Computed values

According to HSE06, orthorhombic WTe3 [No. 63] (shear strain of +3.6% between the [001] and [100] directions) has a calculated energy band gap of 0.0 eV.

At the r2SCAN level, monoclinic CuPdLa [No. 12] shows an imaginary dielectric function ε_2 (interband only) at 3 eV of 14 and an imaginary dielectric function ε_2 (interband only) at 5 eV of 6.6.

According to r2SCAN, trigonal AlMoSi [No. 153] has a wavelength of the reflectance dip of 510 nm and a reflectance R(λ_dip) of 41 %.

According to r2SCAN, cubic SnUK2O6 [No. 225] has a number of 3p electrons per potassium atom in filled states of 6.0, a normalized first moment of the occupied K 3p projected density of states about the VBM of -11.28 eV, a number of 6d electrons per uranium atom in filled states of 1.8, a normalized first moment of the occupied U 6d projected density of states about the VBM of -2.83 eV, a number of 5f electrons per uranium atom in filled states of 2.5 and a normalized first moment of the occupied U 5f projected density of states about the VBM of -1.82 eV.